DFT results

[r2SCAN with spin–orbit coupling] PtRhCr in #107: m_orb(Cr) for M ∥ [1 −1 0] = 0.047 μ_B, m_orb(Pt) for M ∥ [1 −1 0] = 0.001 μ_B, m_orb(Cr) for M ∥ [110] = 0.044 μ_B, m_orb(Pt) for M ∥ [110] = 0.020 μ_B
[r2SCAN with spin–orbit coupling] Al2IrRhMn2Ti2 in #115: orbital moment of Ti for c-axis magnetisation = 0.002 μ_B, orbital moment of Ir for c-axis magnetisation = 0.003 μ_B, orbital moment μL of Ti for spins parallel to the a axis = 0.000 μ_B
[r2SCAN with spin–orbit coupling] Zn2Ir2Cr in #139: orbital moment of Cr for c-axis magnetisation = 0.056 μ_B, m_orb(Cr) for M ∥ [110] = 0.046 μ_B
[r2SCAN with spin–orbit coupling] Ir9NiCr2 in #123: orbital moment of Cr for c-axis magnetisation = 0.061 μ_B, m_orb(Cr) for M ∥ [110] = 0.061 μ_B
[r2SCAN with spin–orbit coupling] Fe4NbSc in #216: orbital moment μL of Sc for spins parallel to the a axis = -0.004 μ_B, orbital moment μL of Nb for spins parallel to the a axis = -0.017 μ_B, orbital moment μL of Fe for spins parallel to the a axis = 0.038 μ_B
[r2SCAN with spin–orbit coupling] Au4VSc in #123: orbital moment μL of V for spins parallel to the a axis = -0.042 μ_B
[r2SCAN with spin–orbit coupling] PdFe2Zr3 in #123: orbital moment of Fe for c-axis magnetisation = 0.037 μ_B
[r2SCAN with spin–orbit coupling] Zn2PtMn in #225: orbital moment μL of Mn for spins parallel to the a axis = 0.019 μ_B, orbital moment μL of Pt for spins parallel to the a axis = 0.027 μ_B
[r2SCAN with spin–orbit coupling] GaRhCoMn in #216: m_orb(Rh) for M ∥ [1 −1 1] = -0.004 μ_B, m_orb(Rh) for M ∥ [110] = -0.003 μ_B
[r2SCAN with spin–orbit coupling] HfFeCoB2 in I-4m2: orbital moment of Co for c-axis magnetisation = 0.025 μ_B, orbital moment μL of Fe for spins parallel to the a axis = 0.063 μ_B, orbital moment μL of Co for spins parallel to the a axis = 0.049 μ_B
[r2SCAN with spin–orbit coupling] GaFeCo2 in #123: orbital moment of Co for c-axis magnetisation = 0.048 μ_B, orbital moment μL of Co for spins parallel to the a axis = 0.049 μ_B
[r2SCAN with spin–orbit coupling] FeCoNiIr in Pmmm: orbital moment μL of Co for spins parallel to the a axis = 0.076 μ_B, orbital moment of Co for c-axis magnetisation = 0.076 μ_B
[r2SCAN with spin–orbit coupling] Fe8Nb3Hf in #156: orbital moment of Hf for c-axis magnetisation = -0.019 μ_B
[r2SCAN with spin–orbit coupling] Ga4Cr2Hf in #139: orbital moment μL of Cr for spins parallel to the a axis = -0.010 μ_B
[r2SCAN with spin–orbit coupling] Zn4MnHf in #216: m_orb(Mn) for M ∥ [110] = -0.014 μ_B
[r2SCAN with spin–orbit coupling] Ga3FeBa in #221: orbital moment μL of Fe for spins parallel to the a axis = 0.044 μ_B
[r2SCAN with spin–orbit coupling] Co3CrHf2 in #166: orbital moment of Cr for c-axis magnetisation = -0.061 μ_B, orbital moment of Co for c-axis magnetisation = 0.094 μ_B, orbital moment μL of Cr for spins parallel to the a axis = -0.021 μ_B, orbital moment μL of Co for spins parallel to the a axis = 0.092 μ_B
[r2SCAN with spin–orbit coupling] Ga2VZr6 in #189: orbital moment of V for c-axis magnetisation = -0.021 μ_B, orbital moment μL of V for spins parallel to the a axis = -0.025 μ_B
[r2SCAN with spin–orbit coupling] Ba2CrZrO6 in I4/mmm: orbital moment μL of Cr for spins parallel to the a axis = -0.040 μ_B
[r2SCAN with spin–orbit coupling] Zn2Co3Y in #191: orbital moment of Co for c-axis magnetisation = 0.081 μ_B, orbital moment μL of Co for spins parallel to the a axis = 0.073 μ_B
[r2SCAN with spin–orbit coupling] Ru2MnBa3O9 in #164: orbital moment of Mn for c-axis magnetisation = 0.013 μ_B, orbital moment μL of Mn for spins parallel to the a axis = 0.012 μ_B
[r2SCAN with spin–orbit coupling] CoCuSb in P4/nmm: orbital moment of Co for c-axis magnetisation = 0.069 μ_B, orbital moment μL of Co for spins parallel to the a axis = 0.091 μ_B
[r2SCAN with spin–orbit coupling] CrN in #216: orbital moment μL of Cr for spins parallel to the a axis = -0.011 μ_B
[r2SCAN with spin–orbit coupling] PtNi2Fe5 in #139: orbital moment of Ni for c-axis magnetisation = 0.040 μ_B, orbital moment of Pt for c-axis magnetisation = 0.096 μ_B, orbital moment μL of Ni for spins parallel to the a axis = 0.041 μ_B, orbital moment μL of Pt for spins parallel to the a axis = 0.103 μ_B
[r2SCAN with spin–orbit coupling] Ru5FeNb2B2 in #127: orbital moment of Fe for c-axis magnetisation = 0.050 μ_B
[r2SCAN with spin–orbit coupling] Hf2MnRu in P4/mmm: orbital moment μL of Mn for spins parallel to the a axis = -0.027 μ_B
[r2SCAN with spin–orbit coupling] Fe4TaB2 in #65: orbital moment μL of Ta for spins parallel to the a axis = -0.006 μ_B
[r2SCAN with spin–orbit coupling] NiRh2Ge in #69: orbital moment of Ni for c-axis magnetisation = 0.050 μ_B
[r2SCAN with spin–orbit coupling] Ga3RhCo2Hf3 in #189: orbital moment of Co for c-axis magnetisation = 0.050 μ_B, orbital moment μL of Co for spins parallel to the a axis = 0.057 μ_B
[r2SCAN with spin–orbit coupling] GaCoRh2 in #123: orbital moment of Co for c-axis magnetisation = 0.061 μ_B, orbital moment μL of Co for spins parallel to the a axis = 0.072 μ_B
[r2SCAN with spin–orbit coupling] Ir6RuMn in #187: orbital moment of Mn for c-axis magnetisation = 0.088 μ_B, orbital moment of Ru for c-axis magnetisation = -0.001 μ_B, m_orb(Mn) for M ∥ [210] = 0.078 μ_B, m_orb(Ru) for M ∥ [210] = 0.009 μ_B